RbScGeCl6 (space group P312, no. 149), (10-10) plane strained biaxially by -2.25% by G0W0+BSE -> binding energy of the lowest direct exciton 1.273 eV, energy of the lowest bright exciton 4.501 eV, refractive index at 589 nm with excitons 1.859
AlSCl (space group R3m, no. 160), +0.8% [11-20] uniaxial strain by HSE06+BSE -> binding energy of the lowest direct exciton 0.540 eV, energy of the lowest bright exciton 4.522 eV, onset of strong absorption (10 per μm) 4.442 eV, reflectance at 589 nm 12.65 %, refractive index at 589 nm 2.104